crystal  symmetry  method  result
MgHfN2  I-42d  PBEsol  volume of the conventional unit cell 223.0 Å³; number of formula units Z 4
Ti3VRu4Os4Ge4  P-43m, cubic  PBEsol  volume of the conventional unit cell 218.6 Å³; number of atoms in the cell 16; volume per atom 13.66 Å³
CsIr3O6  Cmcm, orthorhombic  r2SCAN  volume of the conventional unit cell (40 atoms) 701.6 Å³
LaRuSn3  I4mm, tetragonal  r2SCAN  volume of the conventional unit cell 251.6 Å³; number of formula units Z 2
MgHg3S2Te2  R3m  r2SCAN+rVV10  volume of the conventional unit cell (hexagonal axes) 711.0 Å³; number of formula units Z 3
Cs4AuBr3  Cmmm, orthorhombic  MACE-MPA-0 (machine-learned potential)  volume of the conventional unit cell (Z = 2) 784.5 Å³
Te  Pm-3m, cubic  MS-PBEl  volume of the conventional unit cell 31.68 Å³; number of atoms in the cell 1
Sr3CaS4  P4/mmm, tetragonal  r2SCAN+D3(BJ)-ATM  volume of the conventional unit cell 209.4 Å³; number of atoms in the cell 8